BaSO4 (Pnma), Cl on O's site, site 4c at 0.19 0.25 0.55 by r²SCAN with HSE06 band edges -> unpaired electron number in the q = +1 state 0.00, unpaired electron number in the q = 0 state 1, unpaired electron number in the q = -1 state 0.00
Na3AgO2 (Ibam), interstitial hydrogen atom by r²SCAN with HSE06 band edges -> unpaired electron number in the q = +1 state 0.00, unpaired electron number in the q = 0 state 1, unpaired electron number in the q = -1 state 0.00
MgTa2O6 (magnesium ditantalate) (P4_2/mnm), tantalum vacancy by r²SCAN with HSE06 band edges -> unpaired electron number in the q = 0 state 1, unpaired electron number in the q = -4 state 1, unpaired electron number in the q = -5 state 0.00
La3Au3Bi4 (I-43d), Bi vacancy by r²SCAN+rVV10 with HSE06 band edges -> unpaired electron number in the q = +1 state 0.00, unpaired electron number in the q = 0 state 1, unpaired electron number in the q = -1 state 0.00
Be2SnSiAs4 (I-4), Sn vacancy by r²SCAN with HSE06 band edges (remark: further charges may be stable) -> unpaired electron number in the q = +1 state 1, unpaired electron number in the q = 0 state 0.00, unpaired electron number in the q = -2 state 2, unpaired electron number in the q = -3 state 1
La2Ag2O2TeSe (P4mm), tellurium vacancy by r²SCAN with HSE06 band edges -> unpaired electron number in the q = +2 state 0.00, unpaired electron number in the q = +1 state 1, unpaired electron number in the q = 0 state 0.00
CsErZnSe3 (Cmcm), Li on Zn's site by r²SCAN+rVV10 with HSE06 band edges (remark: further charges may be stable) -> unpaired electron number in the q = 0 state 1, unpaired electron number in the q = -1 state 0.00
InAsF6 (R-3), F vacancy by r²SCAN with HSE06 band edges (remark: further charges may be stable) -> unpaired electron number in the q = +1 state 0.00, unpaired electron number in the q = 0 state 1, unpaired electron number in the q = -1 state 0.00
CuAu-ordered copper aluminium disulphide, interstitial aluminum by r²SCAN with HSE06 band edges -> unpaired electron number in the q = +3 state 0.00, unpaired electron number in the q = +2 state 1, unpaired electron number in the q = +1 state 0.00, unpaired electron number in the q = 0 state 1, unpaired electron number in the q = -1 state 0.00
ZnGa3ON3 (P1), carbon substitutional on oxygen, crystallographic site 1a located at 0.16, 0.83, 0.45 by r²SCAN with HSE06 band edges (remark: further charges may be stable) -> unpaired electron number in the q = 0 state 2, unpaired electron number in the q = -1 state 1, unpaired electron number in the q = -2 state 0.00
ordered AgGa0.5Al0.5Se2 (I-4), aluminum vacancy by r²SCAN+rVV10 with HSE06 band edges -> unpaired electron number in the q = +2 state 1, unpaired electron number in the q = +1 state 0.00, unpaired electron number in the q = 0 state 1, unpaired electron number in the q = -1 state 2, unpaired electron number in the q = -2 state 1, unpaired electron number in the q = -3 state 0.00
BeCN2 (I-4m2), phosphorus substitutional on nitrogen by r²SCAN with HSE06 band edges (remark: further charges may be stable) -> unpaired electron number in the q = +2 state 0.00, unpaired electron number in the q = +1 state 1, unpaired electron number in the q = 0 state 0.00, unpaired electron number in the q = -2 state 0.00
Cu2InAlS4 (I-42m), F on S's site by r²SCAN with HSE06 band edges -> unpaired electron number in the q = +1 state 0.00, unpaired electron number in the q = 0 state 1, unpaired electron number in the q = -1 state 0.00
cubic diamond (carbon), interstitial lithium atom by r²SCAN with HSE06 band edges (remark: further charges may be stable) -> unpaired electron number in the q = +1 state 0.00, unpaired electron number in the q = 0 state 1
As2O5 (arsenic anhydride) (P2_12_12_1), arsenic vacancy, crystallographic site 4a located at 0.12, 0.65, 0.9 by r²SCAN with HSE06 band edges (remark: further charges may be stable) -> unpaired electron number in the q = +1 state 0.00, unpaired electron number in the q = 0 state 1, unpaired electron number in the q = -1 state 0.00, unpaired electron number in the q = -3 state 0.00, unpaired electron number in the q = -4 state 1
AlPS4 (P-42c), As on S's site by r²SCAN+rVV10 with HSE06 band edges -> unpaired electron number in the q = +1 state 0.00, unpaired electron number in the q = 0 state 1, unpaired electron number in the q = -1 state 0.00
ordered Mg0.125Cd0.875O (P3m1), cadmium vacancy, 3d position, fractional coordinates 0.5, 0.5, 0.99 by r²SCAN with HSE06 band edges -> unpaired electron number in the q = +2 state 0.00, unpaired electron number in the q = 0 state 0.00, unpaired electron number in the q = -1 state 1, unpaired electron number in the q = -2 state 0.00
ordered Mg0.2Cd0.8S (I-4), nickel substitutional on magnesium by r²SCAN+rVV10 with HSE06 band edges -> unpaired electron number in the q = +1 state 3, unpaired electron number in the q = 0 state 2, unpaired electron number in the q = -1 state 1
Al4CO4 (aluminium tetraoxycarbide) (Cmc2_1), nitrogen substitutional on oxygen, crystallographic site 4a located at 0, 0.2, 0.84 by r²SCAN with HSE06 band edges -> unpaired electron number in the q = +1 state 0.00, unpaired electron number in the q = 0 state 1, unpaired electron number in the q = -1 state 0.00
HfSiO4 (I41/amd), Al on Hf's site by r²SCAN with HSE06 band edges -> unpaired electron number in the q = +1 state 0.00, unpaired electron number in the q = 0 state 1, unpaired electron number in the q = -1 state 0.00
Y3Au3Sb4 (I-43d), interstitial yttrium by r²SCAN with HSE06 band edges -> unpaired electron number in the q = +3 state 2, unpaired electron number in the q = 0 state 1
Ba3Lu4O9 (R3), lanthanum substitutional on barium, crystallographic site 3a located at 0, 0, 0 by r²SCAN with HSE06 band edges (remark: further charges may be stable) -> unpaired electron number in the q = +1 state 0.00, unpaired electron number in the q = 0 state 1